{"compound": "trigonal Sr5V3Ni2O15", "space_group": "P-3m1", "method": "r²SCAN", "remark": "another spin order may be lower", "net moment m per formula unit [μ_B]": 3.0}
{"compound": "tetragonal U2RhC2", "space_group": "I4/mmm", "method": "PBEsol+SOC", "remark": "doubtful", "net moment m per formula unit [μ_B]": 0.86}